{"formula": "WO(P2O7)", "sg": "Pnma, orthorhombic", "xc": "HSE06", "calculated band gap [eV]": 3.54}
{"formula": "Bi2MoO6", "sg": "I-42m, tetragonal", "xc": "r²SCAN", "hydrostatic bulk modulus [GPa]": 115}
{"formula": "Pt3TaTeSe7", "sg": "Pm", "case": "sheet, 1 layer", "xc": "rVV10", "cleavage energy [J/m²]": 0.47}
{"formula": "a-Ga2O3", "case": "point defect In_Ga, mean over sites", "xc": "r²SCAN", "remark": "the same calculation in HSE06 failed its lab check; a learned potential made the glass", "transition level above valence band (+1/0) [eV]": -0.04, "transition level above valence band (0/-2) [eV]": 3.29}
{"formula": "U3Rh4Sn13", "sg": "Pm-3n, cubic", "xc": "r²SCAN", "sizes of spin moments (with spin-orbit coupling, U) [μB]": 2.55}
{"formula": "a-ZrO2", "case": "point defect Cl_O", "xc": "HSE06", "remark": "this method missed its lab check; a learned potential made the glass; only 2 of 6 sites gave a value", "standard deviation over sites of the vertical level above valence band (charge 0 to +1) [eV]": 0.06}
{"formula": "V2PtN", "sg": "P63/mmc", "xc": "r²SCAN", "interband ε2 (0.5 eV)": 63, "interband ε2 (0.75 eV)": 63, "interband ε2 (1 eV)": 49, "interband ε2 (1.25 eV)": 41, "interband ε2 (1.5 eV)": 36, "interband ε2 (2 eV)": 43}
{"formula": "Ba4PbCl10", "sg": "R-3m, rhombohedral", "xc": "r2SCAN shifted to the HSE06 gap + SOC", "onset of direct absorption at 1 per μm [eV]": 4.70, "calculated onset above band gap [eV]": 0.21, "onset of direct absorption at 10 per μm [eV]": 4.71, "direct absorption at 589 nm [per μm]": 0.00, "efficiency of an ideal solar cell 0.5 μm thick by direct absorption [%]": 0.0}
{"formula": "CaAl2SiSn", "sg": "P3m1, trigonal", "xc": "r2SCAN+SOC", "volume [Å³ per atom]": 23.5}
{"formula": "Cs2CuNbTe4", "sg": "Fddd, orthorhombic", "xc": "r2SCAN+rVV10", "electrons per atom (filled shells, Te 5s)": 1.8, "band centre from the valence band top (filled shells, Te 5s) [eV]": -10.82, "electrons per atom (filled shells, Te 5p)": 4.6, "band centre from the valence band top (filled shells, Te 5p) [eV]": -2.22}
{"formula": "ThGeTe", "sg": "I4/mmm", "xc": "r2SCAN+rVV10", "bulk modulus [GPa]": 82}
{"formula": "Ba3Al4O9", "sg": "P-1, triclinic", "case": "holes", "xc": "r2SCAN + SOC", "remark": "The holes are so heavy that they may hop rather than move in bands, which the calculation assumes", "highest power factor over relaxation time (300 K) [×10¹⁰ W/(m K² s)]": 3.4}